Within r2SCAN+rVV10, Nb$_{5}$S$_{2}$ (I4/mmm) is found to have an electric field gradient V$_{zz}$ at S of 1.39 ×10²¹ V/m², a S-site field-gradient asymmetry parameter of 0.00, an unsigned quadrupole coupling constant (QCC) of S of 2.34 MHz and a highest pure quadrupole resonance frequency of sulfur of 1.17 MHz.

Mn$_{5}$Co$_{6}$Al (Cmmm) was studied in r2SCAN, where its electric field gradient V$_{zz}$ at Al equals 0.06 ×10²¹ V/m², its Al-site field-gradient asymmetry parameter equals 0.55, its unsigned quadrupole coupling constant (QCC) of Al equals 0.209 MHz and its highest pure quadrupole resonance frequency of aluminum equals 0.060 MHz.

Within r2SCAN+rVV10, LiBiO$_{2}$ (P4/nmm) is found to have an electric field gradient V$_{zz}$ at Li of 0.063 ×10²¹ V/m², a Li-site field-gradient asymmetry parameter of 0.00, an unsigned quadrupole coupling constant (QCC) of Li of 0.061 MHz, a highest pure quadrupole resonance frequency of lithium of 0.031 MHz, an electric field gradient V$_{zz}$ at Bi of -82.9 ×10²¹ V/m² and a Bi-site field-gradient asymmetry parameter of 0.00.

Within r2SCAN+rVV10, K3AlBr6 (Cmc21) is found to have an electric field gradient V$_{zz}$ at Al of -0.59 ×10²¹ V/m², an Al-site field-gradient asymmetry parameter of 0.67, an unsigned quadrupole coupling constant (QCC) of Al of 2.09 MHz and a highest pure quadrupole resonance frequency of aluminum of 0.584 MHz.

Within r2SCAN, NiPtAu$_{2}$Sn$_{6}$ (P2$_{1}$/c) is found to have an electric field gradient V$_{zz}$ at Ni of 1.30 ×10²¹ V/m², a Ni-site field-gradient asymmetry parameter of 0.24, an unsigned quadrupole coupling constant (QCC) of Ni of 5.11 MHz and a highest pure quadrupole resonance frequency of nickel of 2.58 MHz.

Within r2SCAN+rVV10, Ag2Al2Te3S (C2) is found to have an electric field gradient V$_{zz}$ at S of -5.23 ×10²¹ V/m², a S-site field-gradient asymmetry parameter of 0.69, an unsigned quadrupole coupling constant (QCC) of S of 8.77 MHz and a highest pure quadrupole resonance frequency of sulfur of 4.72 MHz.

Sc$_{2}$TeS (P6$_{3}$/mmc) was studied in r2SCAN, where its electric field gradient V$_{zz}$ at S equals -1.04 ×10²¹ V/m², its S-site field-gradient asymmetry parameter equals 0.00, its unsigned quadrupole coupling constant (QCC) of S equals 1.74 MHz and its highest pure quadrupole resonance frequency of sulfur equals 0.872 MHz.

LaCoB (P4/nmm) was studied in r2SCAN+rVV10, where its electric field gradient V$_{zz}$ at La equals -14.8 ×10²¹ V/m², its La-site field-gradient asymmetry parameter equals 0.00, its unsigned quadrupole coupling constant (QCC) of La equals 73.5 MHz, its highest pure quadrupole resonance frequency of lanthanum equals 15.7 MHz, its electric field gradient V$_{zz}$ at Co equals 1.27 ×10²¹ V/m² and its Co-site field-gradient asymmetry parameter equals 0.00.

CrPa$_{8}$S$_{17}$ (C2/m) was studied in r2SCAN, where its electric field gradient V$_{zz}$ at Cr equals 0.80 ×10²¹ V/m², its Cr-site field-gradient asymmetry parameter equals 0.70, its unsigned quadrupole coupling constant (QCC) of Cr equals 2.90 MHz and its highest pure quadrupole resonance frequency of chromium equals 1.56 MHz.

Within r2SCAN, Ag2ZnF4 (Pbam) is found to have an electric field gradient V$_{zz}$ at Ag of -5.74 ×10²¹ V/m², an Ag-site field-gradient asymmetry parameter of 0.01, an electric field gradient V$_{zz}$ at Zn of -3.20 ×10²¹ V/m², a Zn-site field-gradient asymmetry parameter of 0.96, an unsigned quadrupole coupling constant (QCC) of Zn of 9.43 MHz and a highest pure quadrupole resonance frequency of zinc of 2.51 MHz.

Tl$_{2}$BrF$_{3}$ (C2/m) was studied in r2SCAN+rVV10, where its electric field gradient V$_{zz}$ at Br equals 51.1 ×10²¹ V/m², its Br-site field-gradient asymmetry parameter equals 0.01, its unsigned quadrupole coupling constant (QCC) of Br equals 381 MHz and its highest pure quadrupole resonance frequency of bromine equals 191 MHz.

Rh2InSn (I4/mmm) was studied in r2SCAN, where its electric field gradient V$_{zz}$ at Sn equals -5.17 ×10²¹ V/m² and its Sn-site field-gradient asymmetry parameter equals 0.00.

Within r2SCAN, parsonsite (Pb$_{2}$UO$_{2}$(PO$_{4}$)$_{2}$) is found to have an electric field gradient V$_{zz}$ at U of 91.6 ×10²¹ V/m² and a U-site field-gradient asymmetry parameter of 0.23.

Within r2SCAN, Hf$_{2}$CTe (R3m) is found to have an electric field gradient V$_{zz}$ at C of -0.18 ×10²¹ V/m², a C-site field-gradient asymmetry parameter of 0.00, an electric field gradient V$_{zz}$ at Te of 13.0 ×10²¹ V/m² and a Te-site field-gradient asymmetry parameter of 0.00.

Within r2SCAN, Zr5Si3N (P63/mcm) is found to have an electric field gradient V$_{zz}$ at Si of 3.86 ×10²¹ V/m², a Si-site field-gradient asymmetry parameter of 0.81, an electric field gradient V$_{zz}$ at N of -1.29 ×10²¹ V/m², a N-site field-gradient asymmetry parameter of 0.00, an unsigned quadrupole coupling constant (QCC) of N of 0.637 MHz and a highest pure quadrupole resonance frequency of nitrogen of 0.477 MHz.

Within r2SCAN, Ca$_{5}$ZnGa$_{2}$ (I4/mcm) is found to have an electric field gradient V$_{zz}$ at Ga of -5.88 ×10²¹ V/m², an unsigned quadrupole coupling constant (QCC) of Ga of 24.3 MHz and a highest pure quadrupole resonance frequency of gallium of 12.3 MHz.

Within r2SCAN, HfTi$_{2}$InN (P4/mmm) is found to have an electric field gradient V$_{zz}$ at Hf of -28.1 ×10²¹ V/m², a Hf-site field-gradient asymmetry parameter of 0.04, an unsigned quadrupole coupling constant (QCC) of Hf of 2291 MHz, a highest pure quadrupole resonance frequency of hafnium of 491 MHz, an electric field gradient V$_{zz}$ at Ti of -7.73 ×10²¹ V/m² and a Ti-site field-gradient asymmetry parameter of 0.43.

Within r2SCAN, Hf4GePN2 (P-6m2) is found to have an electric field gradient V$_{zz}$ at N of -0.24 ×10²¹ V/m², a N-site field-gradient asymmetry parameter of 0.00, an unsigned quadrupole coupling constant (QCC) of N of 0.121 MHz and a highest pure quadrupole resonance frequency of nitrogen of 0.091 MHz.

CaIn$_{2}$GaSn (Cmcm) was studied in r2SCAN, where its electric field gradient V$_{zz}$ at Sn equals 13.8 ×10²¹ V/m² and its Sn-site field-gradient asymmetry parameter equals 0.71.

FePtTe4 (P2/m) was studied in r2SCAN+rVV10, where its electric field gradient V$_{zz}$ at Fe equals 9.11 ×10²¹ V/m² and its Fe-site field-gradient asymmetry parameter equals 0.20.

ZrNiIrZn (I$\bar{4}$m2) was studied in r2SCAN, where its electric field gradient V$_{zz}$ at Zr equals -0.73 ×10²¹ V/m², its Zr-site field-gradient asymmetry parameter equals 0.00, its unsigned quadrupole coupling constant (QCC) of Zr equals 3.09 MHz, its highest pure quadrupole resonance frequency of zirconium equals 0.927 MHz, its electric field gradient V$_{zz}$ at Ni equals -0.79 ×10²¹ V/m² and its Ni-site field-gradient asymmetry parameter equals 0.00.

CaY2SnN (P4/mmm) was studied in r2SCAN, where its electric field gradient V$_{zz}$ at Sn equals 2.41 ×10²¹ V/m², its Sn-site field-gradient asymmetry parameter equals 0.00, its electric field gradient V$_{zz}$ at N equals 0.84 ×10²¹ V/m², its N-site field-gradient asymmetry parameter equals 0.00, its unsigned quadrupole coupling constant (QCC) of N equals 0.417 MHz and its highest pure quadrupole resonance frequency of nitrogen equals 0.313 MHz.

Within r2SCAN+U, V4OF11 (P1) is found to have an electric field gradient V$_{zz}$ at O of 0.46 ×10²¹ V/m², an O-site field-gradient asymmetry parameter of 0.53, an unsigned quadrupole coupling constant (QCC) of O of 0.284 MHz and a highest pure quadrupole resonance frequency of oxygen of 0.081 MHz.

Within r2SCAN, Ti17Al12 (I-43m) is found to have an electric field gradient V$_{zz}$ at Al of 1.36 ×10²¹ V/m², an Al-site field-gradient asymmetry parameter of 0.28, an unsigned quadrupole coupling constant (QCC) of Al of 4.83 MHz and a highest pure quadrupole resonance frequency of aluminum of 1.43 MHz.

Within r2SCAN, La5Zn2Bi (I4/mcm) is found to have an electric field gradient V$_{zz}$ at Zn of -3.46 ×10²¹ V/m², an unsigned quadrupole coupling constant (QCC) of Zn of 10.2 MHz, a highest pure quadrupole resonance frequency of zinc of 2.85 MHz, an electric field gradient V$_{zz}$ at Bi of -33.0 ×10²¹ V/m² and a Bi-site field-gradient asymmetry parameter of 0.00.

orthorhombic calcium dichloride (Pnnm) was studied in r2SCAN+rVV10, where its electric field gradient V$_{zz}$ at Ca equals -0.70 ×10²¹ V/m², its Ca-site field-gradient asymmetry parameter equals 0.90, its unsigned quadrupole coupling constant (QCC) of Ca equals 0.690 MHz, its highest pure quadrupole resonance frequency of calcium equals 0.135 MHz, its electric field gradient V$_{zz}$ at Cl equals -4.50 ×10²¹ V/m² and its Cl-site field-gradient asymmetry parameter equals 0.41.

Within r2SCAN, Sc8Rh (I4/mmm) is found to have an electric field gradient V$_{zz}$ at Rh of 6.88 ×10²¹ V/m² and a Rh-site field-gradient asymmetry parameter of 0.00.

Within r2SCAN, MgTi$_{2}$In$_{4}$ (I4/mmm) is found to have an electric field gradient V$_{zz}$ at Mg of 0.85 ×10²¹ V/m², a Mg-site field-gradient asymmetry parameter of 0.00, an unsigned quadrupole coupling constant (QCC) of Mg of 4.09 MHz, a highest pure quadrupole resonance frequency of magnesium of 1.23 MHz, an electric field gradient V$_{zz}$ at Ti of -2.89 ×10²¹ V/m² and a Ti-site field-gradient asymmetry parameter of 0.31.

Cs$_{2}$ReBr$_{5}$F (I4mm) was studied in r2SCAN+rVV10, where its electric field gradient V$_{zz}$ at Cs equals 3.25 ×10²¹ V/m², its Cs-site field-gradient asymmetry parameter equals 0.00, its unsigned quadrupole coupling constant (QCC) of Cs equals 0.269 MHz, its highest pure quadrupole resonance frequency of cesium equals 0.058 MHz, its electric field gradient V$_{zz}$ at Re equals -13.7 ×10²¹ V/m² and its Re-site field-gradient asymmetry parameter equals 0.00.

Y6RuTe2 (P-62m) was studied in r2SCAN+rVV10, where its electric field gradient V$_{zz}$ at Ru equals 9.21 ×10²¹ V/m², its Ru-site field-gradient asymmetry parameter equals 0.00, its unsigned quadrupole coupling constant (QCC) of Ru equals 102 MHz, its highest pure quadrupole resonance frequency of ruthenium equals 30.7 MHz, its electric field gradient V$_{zz}$ at Te equals -7.69 ×10²¹ V/m² and its Te-site field-gradient asymmetry parameter equals 0.00.

K3NaV2Cl9 (C2/m) was studied in r2SCAN+U+rVV10, where its electric field gradient V$_{zz}$ at Na equals -0.122 ×10²¹ V/m², its Na-site field-gradient asymmetry parameter equals 0.16, its unsigned quadrupole coupling constant (QCC) of Na equals 0.306 MHz, its highest pure quadrupole resonance frequency of sodium equals 0.154 MHz, its electric field gradient V$_{zz}$ at V equals -3.75 ×10²¹ V/m² and its V-site field-gradient asymmetry parameter equals 0.13.

Within r2SCAN, Pd$_{5}$AuAs$_{2}$ (Immm) is found to have an electric field gradient V$_{zz}$ at As of -8.61 ×10²¹ V/m², an As-site field-gradient asymmetry parameter of 0.64, an unsigned quadrupole coupling constant (QCC) of As of 64.7 MHz and a highest pure quadrupole resonance frequency of arsenic of 34.5 MHz.